r2SCAN0 gives MnGeAs2 in I-42d (remark: in its own antiferromagnetic order) a total magnetic moment of 0.00 μB per formula unit.

r2SCAN predicts that HfTaN₂ (hafnium tantalum nitride) in P6₃/mmc, no. 194 has a total magnetic moment of 0.00 μB per formula unit.

r2SCAN+rVV10 predicts that LiCa3AlAs2Se2 in P21/c has a total magnetic moment of 0.00 μB per formula unit.

vdW-DF-cx gives Ni₅Co₂Sn intermetallic in I4/mmm, no. 139 (remark: another spin order may be lower) a total magnetic moment of 4.91 μB per formula unit.

r2SCAN predicts that GdCo₂Si₂ (gadolinium cobalt silicide) in I4/mmm, no. 139 has a total magnetic moment of 0.00 μB per formula unit.

PBEsol predicts that NaBa₂C₆S₂ in P3̄m1, no. 164 has a total magnetic moment of 0.00 μB per formula unit.

PBEsol predicts that RuOsSi₂ (ruthenium osmium silicide) in Fm3̄m, no. 225 has a total magnetic moment of 0.00 μB per formula unit.

r2SCAN+U gives β-CrO(OH) in Pmn2₁, no. 31 a total magnetic moment of 0.00 μB per formula unit.

MS1 predicts that HfTaCrN₃ (hafnium tantalum chromium nitride) in C2/m, no. 12 (remark: another spin order may be lower) has a total magnetic moment of 2.19 μB per formula unit.

PBE predicts that Gd₃SnC (gadolinium tin carbide) in Pm3̄m, no. 221 has a total magnetic moment of 21.47 μB per formula unit.

PBEsol gives MoRuIrO6 in P3m1 (remark: another spin order may be lower) a total magnetic moment of 1.85 μB per formula unit.

r2SCAN gives Sc₂In₂Te₃Se in R3̄m, no. 166 a total magnetic moment of 0.00 μB per formula unit.

r2SCAN+rVV10 gives PdCl₃ (palladium chloride) in Immm, no. 71 a total magnetic moment of 0.00 μB per formula unit.

HSEsol predicts that Pt2Fe7 in P-31m (remark: another spin order may be lower) has a total magnetic moment of 22.07 μB per formula unit.

r2SCANh predicts that Ti₃Sn₂O₁₀ (titanium tin oxide) in Cmm2, no. 35 has a total magnetic moment of 0.00 μB per formula unit.

PBEsol predicts that Co₃Ni intermetallic in P4/mmm, no. 123 has a total magnetic moment of 5.52 μB per formula unit.